Simulation summary

crystal & symmetry & functional & unit cell volume (Z = 1) [Å³] \\
\hline
LiMgSc$_{8}$Cd$_{2}$Zn$_{4}$ & #10 & DFT (PBEsol) & 312.9 \\
Fe4PdAl5 & P4/mmm & DFT (PBEsol) & 119.8 \\